{"compound": "UAgAl", "space_group": "P63/mmc", "method": "r2SCAN", "volume of the conventional unit cell (Z = 2) [Å³]": 119.9}
{"compound": "Al3InAs4", "space_group": "P-43m", "method": "r2SCAN", "volume of the unit cell [Å³]": 193.0, "number of formula units Z": 1}
{"compound": "RbInSe", "space_group": "P21/m", "method": "PBEsol", "cell volume (Z = 2) [Å³]": 197.5}
{"compound": "RuNiSi4", "space_group": "P4/mmm", "method": "PBEsol", "unit-cell volume (Z = 1) [Å³]": 83.28, "volume per atom [Å³]": 13.88}
{"compound": "Zr3ON", "space_group": "R3c", "method": "r2SCAN", "unit-cell volume (hexagonal axes) [Å³]": 432.8, "number of atoms in the cell": 30}
{"compound": "B2O3", "space_group": "P-6", "method": "r2SCAN", "volume of the conventional unit cell [Å³]": 551.9, "number of atoms in the cell": 35}
{"compound": "TiBiO4", "space_group": "Cmcm", "method": "SevenNet-0 (machine-learned potential)", "cell volume V [Å³]": 327.4, "number of atoms in the cell": 24}
{"compound": "TaW2Cu", "space_group": "Fm-3m", "method": "WC", "cell volume V [Å³]": 244.5, "number of atoms in the cell": 16, "volume per atom [Å³]": 15.28}
{"compound": "NbCo7", "space_group": "Fm-3m", "method": "r2SCAN", "conventional cell volume [Å³]": 369.4, "number of atoms in the cell": 32, "volume per atom [Å³]": 11.54}
{"compound": "KTlCl2", "space_group": "P4/nmm", "method": "optB86b-vdW", "unit cell volume [Å³]": 253.4, "number of formula units Z": 2}
{"compound": "AlZr3Si2Te3", "space_group": "Pmmn", "method": "r2SCAN+rVV10", "unit cell volume [Å³]": 385.0, "number of atoms in the cell": 18, "volume per atom [Å³]": 21.39}
{"compound": "Ga37As34", "space_group": "P3m1", "method": "r2SCAN+rVV10", "unit cell volume [Å³]": 1614, "number of atoms in the cell": 71}